Simulation summary

CdZnTe2 (space group P-4m2) / DFT (r2SCAN) / volume of the conventional unit cell 127.1 Å³ / number of atoms in the cell 4
zinc sulphate (ZnSO4) (space group F-43m) / PET-OMAD-S (machine-learned potential) / volume of the conventional unit cell (24 atoms) 473.9 Å³
AlScHf (space group P6_3/mmc) / hybrid DFT (HSE06) / volume of the conventional unit cell 122.9 Å³ / number of formula units Z 2
CaCo2Ge2 (space group I4/mmm) / PET-OMAD-S (machine-learned potential) / volume of the conventional unit cell (Z = 2) 156.0 Å³
CoPdSi2 (space group Pmc2_1) / DFT (PBE) / volume of the conventional unit cell 106.3 Å³ / number of atoms in the cell 8
Ta3Ti2V2C7 (space group R-3m) / PET-MAD-S 1.6 (machine-learned potential) / volume of the conventional unit cell (hexagonal axes) 429.8 Å³ / number of atoms in the cell 42
GaAu2Ta (space group Cmmm) / r²SCAN+SOC / volume of the conventional unit cell (8 atoms) 135.7 Å³
Al2Ta7TiC6 (space group P3m1) / DFT (r2SCAN) / volume of the conventional unit cell (16 atoms) 203.5 Å³ / volume per atom 12.72 Å³
Fe2OF3 (space group C2) / r²SCAN+U / volume of the conventional unit cell 416.5 Å³ / number of formula units Z 6
chalcopyrite AGSe / OFR2 / volume of the conventional unit cell 388.6 Å³ / number of formula units Z 4
SnN4O12 (space group P2_1/c) / r²SCAN+rVV10 / volume of the conventional unit cell 852.7 Å³ / number of formula units Z 4 / volume per atom 12.54 Å³
MoSI (space group F-43m) / r²SCAN+rVV10 / volume of the conventional unit cell 1120 Å³ / number of formula units Z 16